First-principles data

r²SCAN with HSE06 band edges predicts that a missing Cu atom in CuMg2AlSe4 (copper magnesium aluminum selenide) (space group I-42m) (remark: further charges may be stable) has a ZPL of the conduction-band-to-defect transition (initial charge state 0) of 2.23 eV, a relaxation energy E_rel (electron capture, initial charge 0) of 0.19 eV, a mean energy of the phonons coupled to electron capture by a center of charge 0 of 34 meV, a lower-bound estimate of the Huang–Rhys parameter S for electron trapping in charge state 0 of 5.5, a classical electron capture barrier ΔEb (initial charge 0) of 5.57 eV and a luminescence peak if a centre of charge 0 captures an electron radiatively of 2.04 eV.
HISS+SOC gives AgCu intermetallic (space group P4/mmm) a single-crystal elastic constant C13 of 86.14 GPa, a single-crystal elastic constant C33 of 120.4 GPa, a single-crystal elastic constant C44 of 52.51 GPa, a Poisson's ratio from the Hill-averaged bulk and shear moduli of 0.340, a longitudinal acoustic velocity (polycrystalline average) of 3.995 km/s and a S-wave velocity of the polycrystalline material of 1.967 km/s.
MACE-MPA-0 (machine-learned potential) gives TiSn2Te6 (titanium tin telluride) (space group R-3) (remark: doubtful: it includes the strain energy of another functional's geometry) a formation enthalpy of -0.32 eV/atom.
a photovoltaic cell's simulation (drift-diffusion, with G0W0's gap and AMSET on r²SCAN's bands) predicts that Cs8Pb7ZnO12 (cesium lead zinc oxide) (space group R3) (light: 450, lifetime: 1, gap: G0W0, bands: semilocal) has a power conversion efficiency under 450 nm laser illumination of 0.00 %.